Calculated properties

NbBiLi2O6 (space group P4/m) / r²SCAN / cell volume V (10 atoms) 120.3 Å³
In2ZnIr (space group P6_3/mmc) / PBEsol / unit cell volume 145.1 Å³ / number of atoms in the cell 8
Zn4CdS5 (space group R3m) / PET-OMAD-S (machine-learned potential) / volume of the unit cell (hexagonal axes) 607.9 Å³ / number of atoms in the cell 30
Al5PSb4 (space group R3m) / r2SCAN+SOC / volume of the conventional unit cell (hexagonal axes) 826.9 Å³ / number of atoms in the cell 30
LaAgGa (space group P63/mmc) / r²SCAN / unit-cell volume 145.1 Å³ / number of formula units Z 2 / volume per atom 24.19 Å³
Ba5Se4 (space group I4/m) / r2SCAN+rVV10 / unit-cell volume (18 atoms) 714.8 Å³ / volume per atom 39.71 Å³
zinc-blende ZnO / PBE / conventional cell volume (Z = 4) 99.73 Å³ / volume per atom 12.47 Å³
Al4PAs2Sb (space group R3m) / PBEsol / volume of the unit cell (hexagonal axes, 24 atoms) 570.5 Å³
MnSb2O6 (space group P-31m) / PET-OMat-S (machine-learned potential) / cell volume 114.7 Å³ / number of atoms in the cell 9 / volume per atom 12.74 Å³
ZnLa2SiO6 (space group R-3) / r²SCAN / volume of the unit cell (hexagonal axes, 30 atoms) 337.5 Å³
orthorhombic As / PBE+D3(BJ) / unit cell volume (8 atoms) 173.9 Å³
Tl2WMoO8 (space group P3) / r2SCAN+rVV10 / volume of the unit cell 205.2 Å³ / number of formula units Z 1
Pb2Ga4SiO10 (space group Fdd2) / r²SCAN / unit-cell volume 2229 Å³ / number of atoms in the cell 136
BaInTaO5 (space group C2/c) / MACE-MPA-0+D3(BJ) (machine-learned potential) / unit cell volume 511.5 Å³ / number of atoms in the cell 32
NiFe2Si (space group F-43m) / PBEsol / cell volume V (16 atoms) 172.3 Å³ / volume per atom 10.77 Å³
Tl2SrFeBr6 (space group P-1) / r2SCAN+U+rVV10 / volume of the conventional unit cell (10 atoms) 323.5 Å³
ZnMnGeO4 (space group Pnma) / r2SCAN+U / volume of the unit cell 329.0 Å³ / number of atoms in the cell 28
ZnCd2MgTe3S (space group Cm) / SCAN+rVV10 / volume of the unit cell (16 atoms) 475.5 Å³
K2TiH6 (space group R32) / r²SCAN / cell volume V (hexagonal axes) 510.3 Å³ / number of atoms in the cell 27
Ir2CoScB2 (space group Cccm) / GAM / volume of the conventional unit cell (Z = 4) 286.2 Å³
Al3Fe2Ce (space group P6/mmm) / SevenNet-0 (machine-learned potential) (remark: not the ground state) / cell volume 97.97 Å³ / number of formula units Z 1
Sn6IrRu (space group P-1) / r²SCAN / unit cell volume 1804 Å³ / number of formula units Z 10
ZnCr (space group Pm-3m) / r²SCAN / unit-cell volume 29.19 Å³ / number of atoms in the cell 2 / volume per atom 14.60 Å³
CdSbAs (space group P3m1) / PBEsol / unit cell volume 72.12 Å³ / number of atoms in the cell 3 / volume per atom 24.04 Å³